Simulation summary

Calculations on C32H34B2N4O4 (P-1) with r2SCAN+rVV10 yield a n(C 2p) per atom summed over filled states of 2.8, a barycentre of the filled part of the C 2p band referenced to the valence band edge E_v of -4.73 eV, a n(H 1s) per atom summed over filled states of 0.7, a barycentre of the filled part of the H 1s band referenced to the valence band edge E_v of -5.40 eV, a n(B 2p) per atom summed over filled states of 1.3 and a barycentre of the filled part of the B 2p band referenced to the valence band edge E_v of -5.29 eV. Calculations on Na5NbO5 (C2/c) with r²SCAN yield a n(Nb 4d) per atom summed over filled states of 2.7, a barycentre of the filled part of the Nb 4d band referenced to the valence band edge E_v of -3.07 eV, a n(O 2p) per atom summed over filled states of 5.1 and a barycentre of the filled part of the O 2p band referenced to the valence band edge E_v of -1.59 eV. With r²SCAN, we obtain for HgCeF6 (Fm-3m) a n(Ce 5d) per atom summed over filled states of 1.1, a barycentre of the filled part of the Ce 5d band referenced to the valence band edge E_v of -2.65 eV, a n(Ce 4f) per atom summed over filled states of 0.8, a barycentre of the filled part of the Ce 4f band referenced to the valence band edge E_v of -1.62 eV, a n(Hg 5d) per atom summed over filled states of 9.9 and a barycentre of the filled part of the Hg 5d band referenced to the valence band edge E_v of -3.23 eV. Calculations on Ir3CoLa2Si4 (P-4m2) with r²SCAN yield a n(Ir 5d) per atom summed over filled states of 8.1, an E_F-referenced center of mass of the occupied Ir 5d partial DOS of -3.24 eV, a n(Si 3p) per atom summed over filled states of 2.8 and an E_F-referenced center of mass of the occupied Si 3p partial DOS of -3.84 eV.